DFT results

Compound  Space group  System  Theory  Remark  Result
orthorhombic AgPdO2  Pmmm  -  PBEsol  -  density of states within about 0.2 eV of the Fermi energy 0.420 states/eV per atom; Fermi velocity averaged over the Fermi surface 3.334 10⁵ m/s
LiHI  C2/m  -  r2SCAN+rVV10  -  energy above the convex hull 29 meV per atom; cohesive energy 2.69 eV per atom; calculated density 2.87 g/cm³; DFT+SOC formation energy -0.872 eV per atom
Li2PmErSe4  P2/m  -  r²SCAN  4f levels left out  energy above the convex hull 5 meV per atom; calculated density 5.64 g/cm³
PtTi  -  (110) slab, thickness ≈ 8 Å, Au substituted for the outermost Pt  HISS  -  density of states within about 0.2 eV of the Fermi energy 0.415 states/eV per atom
orthorhombic ZnPt14Pd  Amm2  -  r²SCAN  -  ΔEf -0.07 eV per atom
tetragonal Mg2RbCsSb2  P4mm  -  HSEsol  -  elastic constant C33 27.19 GPa; elastic constant C44 8.56 GPa; VRH Poisson's ratio 0.240; isotropic aggregate VP 3.068 km/s; S-wave velocity of the polycrystalline material 1.794 km/s; Debye temperature ΘD from the average sound velocity 182.2 K
Mg2CdS3  Fdd2  interstitial Mg, in the growth that favours it most  r2SCAN with HSE06 band edges  further charges may be stable  ΔEf(q = +2) with the Fermi energy at the VBM -2.40 eV
orthorhombic CuDyS2  Pnma  -  r²SCAN  -  CBM effective mass 0.82 m_e